| compound | space group | theory | result |
|---|---|---|---|
| Ca<sub>2</sub>MnVO<sub>6</sub> | P4/mmm | PBE | cell volume 109.0 Å³; number of atoms in the cell 10 |
| SrCaSn2S4 | P2/m | optB86b-vdW | cell volume 200.9 Å³; number of formula units Z 1; volume per atom 25.11 Å³ |
| MgHg<sub>2</sub>Zn<sub>2</sub>Te<sub>5</sub> | I-4m2 | PET-MAD-S 1.6 (machine-learned potential) | cell volume 644.3 Å³; number of atoms in the cell 20 |
| HgS | Cmcm | r2SCAN+rVV10 | cell volume 206.8 Å³; number of atoms in the cell 8 |
| cassiterite (SnO<sub>2</sub>) | - | PBE+D3(BJ) | cell volume (6 atoms) 75.64 Å³; volume per atom 12.61 Å³ |
| Ti<sub>2</sub>CrN | P-3m1 | PBEsol | cell volume 96.06 Å³; number of formula units Z 2 |
| half-Heusler MnIrSn | - | SCAN | cell volume (Z = 4) 226.9 Å³ |
| Cs2K2Mg4SbP3 | I4mm | PET-OMat-S (machine-learned potential) | cell volume 722.4 Å³; number of formula units Z 2 |
| Hf<sub>2</sub>C | Fd-3m | PET-OMAD-S (machine-learned potential) | cell volume (48 atoms) 777.2 Å³ |
| SnSiAs2 | I-42d | HSE06 | cell volume 383.8 Å³; number of atoms in the cell 16 |
| Cd<sub>6</sub>SnSiNF | F-43m | PET-MAD-S 1.6 (machine-learned potential) | cell volume 801.2 Å³; number of atoms in the cell 40 |
| Li3Ge4Br11 | C2 | r2SCAN+D4 | cell volume (Z = 2) 1012 Å³ |
| NaLu2TaO4F4 | I-42m | r²SCAN | cell volume (24 atoms) 293.8 Å³; volume per atom 12.24 Å³ |
| Ta<sub>2</sub>S<sub>5</sub> | C2/m | r²SCAN | cell volume (Z = 2) 419.9 Å³ |
| C<sub>3</sub>Si | P3m1 | PBEsol | cell volume (4 atoms) 32.22 Å³ |
| In<sub>31</sub>Sn<sub>8</sub>SbS<sub>32</sub> | R3 | HSEsol | cell volume (hexagonal axes) 5713 Å³; number of formula units Z 3 |